Calculated properties

According to LDA, orthorhombic CPbV3 [Cmcm] (4 GPa) has a density of electronic states g(E) within roughly 0.2 eV on either side of the Fermi level of 0.703 states/eV per atom.
According to PBEsol, Ga4AlAs3N2 [C2] has a polycrystalline longitudinal elastic wave velocity vl of 5.721 km/s, a transverse acoustic velocity vT in polycrystalline form of 3.243 km/s and a Debye temperature from elastic wave velocities of 416.8 K.
At the r2SCAN level, the (100) surface of YbAg2Si2 [I4/mmm] (6.2 Å film) (remark: doubtful) shows a density of electronic states g(E) within roughly 0.2 eV on either side of the Fermi level of 1.688 states/eV per atom.
According to PBEsol, rhombohedral GaNZr2 [R-3m] has an E_f of -1.25 eV per atom.